At the r²SCAN+rVV10 level, a-Ta2O5–Nb2O5–La2O3 (62 mol% Ta2O5, 24 mol% Nb2O5, 14 mol% La2O3) (remark: a learned potential made the glass) shows a Cahill–Pohl κ_min at 300 K of 0.75 W/(m·K), a Cahill-Pohl minimum thermal conductivity at high temperature of 0.81 W/(m·K), a longitudinal speed of sound of 4.11 km/s and a shear wave speed of 2.20 km/s.

At the r²SCAN+rVV10 level, a-La2O3–HfO2–ZrO2–TeO2 (41.8 mol% La2O3, 44 mol% HfO2, 7.1 mol% ZrO2, 7.1 mol% TeO2) (remark: a learned potential made the glass) shows a Cahill–Pohl κ_min at 300 K of 0.74 W/(m·K), a Cahill-Pohl minimum thermal conductivity at high temperature of 0.79 W/(m·K), a longitudinal speed of sound of 4.39 km/s and a shear wave speed of 2.21 km/s.

According to r²SCAN+rVV10, amorphous As28Te65Se7 (remark: a learned potential made the glass; its conductivities tend to be high) has a Cahill–Pohl κ_min at 300 K of 0.24 W/(m·K), a Cahill-Pohl minimum thermal conductivity at high temperature of 0.24 W/(m·K), a longitudinal speed of sound of 2.17 km/s and a shear wave speed of 1.16 km/s.

According to r²SCAN+rVV10, a-Ge22Se13S65 (at.%) (remark: a learned potential made the glass; its conductivities tend to be high) has a Cahill–Pohl κ_min at 300 K of 0.29 W/(m·K), a Cahill-Pohl minimum thermal conductivity at high temperature of 0.29 W/(m·K), a longitudinal speed of sound of 2.34 km/s and a shear wave speed of 1.27 km/s.